Calculated properties

## non-crystalline Y₂O₃, La replacing Y (La_{Y})
HSE06 results
remark: this method missed its lab check; a learned potential made the glass; only 2 of 6 sites gave a value
site-to-site standard deviation of the vertical transition level (+1 → 0) relative to the valence band maximum: 0.26 eV

## amorphous LaAlO3, Fe on Al's site
HSE06 results
remark: this method missed its lab check; a learned potential made the glass; only 3 of 6 sites gave a value; often inside a band
site-to-site standard deviation of the vertical transition level (0 → +1) relative to the valence band maximum: 0.11 eV

## non-crystalline AlN, Zr replacing Al (Zr_{Al})
HSE06 results
remark: this method missed its lab check in oxides; a learned potential made the glass; only 3 of 6 sites gave a value; often inside a band
site-to-site standard deviation of the vertical transition level (+1 → 0) relative to the valence band maximum: 0.22 eV